Simulation summary

[r²SCAN] niobium nickel germanide NbNi6Ge (space group P-6m2, #187): electron occupation of the 4p subshell per germanium atom = 3.1, barycentre of the filled part of the Ge 4p band referenced to the Fermi energy = -5.00 eV
[r²SCAN] cobalt indium zirconium selenide CoInZrSe3 (space group Cmcm, #63): Co–Se nearest-neighbor distance = 2.38 Å, Zr–Se nearest-neighbor distance = 2.71 Å, In–Se nearest-neighbor distance = 3.20 Å
[r²SCAN] Ba4MgS5 (space group R-3m): mass density = 4.106 g/cm^3, mean nearest-neighbor separation = 3.070 Å, a-axis length = 4.373 Å, unit-cell parameter c = 53.77 Å, average of the 6 shortest interatomic distances from the S site = 3.103 Å
[GGA-PBEsol] barium gold germanide BaAuGe2 (space group Cmcm, #63), (001) surface plane, 6.7 Å film (remark: doubtful): density of electronic states g(E) within roughly 0.2 eV on either side of the Fermi level = 0.724 states/eV per atom
[r²SCAN] Zn2HfO4 (space group C2/m): average second-order on-site IFC of Zn atoms = 184 N/m, average second-order on-site IFC of Hf atoms = 342 N/m, average second-order on-site IFC of O atoms = 211 N/m
[r²SCAN] NbAuIn intermetallic (space group P6_3/mmc, #194): single-crystal elastic constant C33 = 232.0 GPa, single-crystal elastic constant C44 = 56.75 GPa, ν_H = 0.366, aggregate compressional wave velocity V_P = 4.196 km/s, aggregate shear-wave velocity V_S = 1.927 km/s, Debye temperature from elastic constants = 243.3 K
[HSE] CsBaPaS4 (space group I4mm): theoretical lowest direct bandgap = 2.59 eV, theoretical band gap with SOC = 2.12 eV, theoretical direct band gap with SOC = 2.39 eV
[r2SCAN+rVV10] ZnCl2 (space group Pna21): vib. free energy (50 K) = 31 meV per atom, vib. free energy (100 K) = 26 meV per atom, vib. free energy (200 K) = 4 meV per atom, vib. free energy (298 K) = -29 meV per atom, vib. free energy (600 K) = -171 meV per atom, vib. free energy (1000 K) = -419 meV per atom
[r²SCAN] TiPd6Ag intermetallic (space group P4/mmm, #123): R at λ = 450 nm = 67 %, R at λ = 550 nm = 68 %, R at λ = 633 nm = 66 %, R at λ = 650 nm = 66 %
[MACE-MPA-0 (machine-learned potential)] TaNb2Rh3 intermetallic (space group P4/mmm, #123): lowest Γ-point phonon frequency excluding acoustic modes (imaginary reported as negative) = 64.96 cm⁻¹
[r²SCAN] gallium aluminum carbide GaAl2C (space group R-3m, #166): mass density = 3.85 g/cm^3, ΔE vs. competing phases = 106 meV per atom, E_coh per atom = 4.43 eV atom⁻¹, density of states at the Fermi level = 0.10 per eV per atom
[r²SCAN] CaYAgTe3 (space group Cmcm): lowest Γ-point phonon frequency excluding acoustic modes (imaginary reported as negative) = 38.30 cm⁻¹